Calculated properties

rev-vdW-DF2 run on BiBr₂CrS₂ (space group Pmm2, no. 25) finished: cell volume (Z = 1) = 160.3 Å³
DFT (PBEsol) run on mercury tetraborate (space group Cmcm, no. 63) finished: volume of the unit cell (48 atoms) = 401.4 Å³